According to r²SCAN + SOC, Pt9CrMg2 (#123) has an orbital moments (spins along b, Cr) of 0.061 μB and an orbital moments (spins along c, Cr) of 0.048 μB.
According to r²SCAN + SOC, Cu2Pt2Ni5 (#12) has an orbital moments (spins along [−0.22 0 1], Pt) of 0.085 μB, an orbital moments (spins along [0.82 0 1], Pt) of 0.094 μB and an orbital moments (spins along [0.82 0 1], Cu) of -0.004 μB.
According to r²SCAN + SOC, CrBa2F6 (#64) has an orbital moments (spins along c, Cr) of -0.028 μB.
At the r²SCAN + SOC level, Mn3Ni12Cu (P4/mmm) shows an orbital moments (spins along c, Cu) of 0.008 μB and an orbital moments (spins along a, Cu) of 0.002 μB.
At the r²SCAN + SOC level, Co2YB2C (#139) shows an orbital moments (spins along c, Co) of 0.032 μB and an orbital moments (spins along a, Co) of 0.059 μB.
According to r²SCAN + SOC, CuMn2Zr3 (#123) has an orbital moments (spins along c, Cu) of 0.003 μB and an orbital moments (spins along a, Cu) of 0.006 μB.
At the r²SCAN + SOC level, Fe2NbTa (#225) shows an orbital moments (spins along a, Nb) of -0.026 μB and an orbital moments (spins along a, Fe) of 0.038 μB.
According to r²SCAN + SOC, Pt8Cr (#139) has an orbital moments (spins along c, Cr) of 0.158 μB and an orbital moments (spins along a, Cr) of 0.135 μB.